DFT results

CrMoSb2O6 (R3)
functional: DFT-r2SCAN
volume: 16 Å³/atom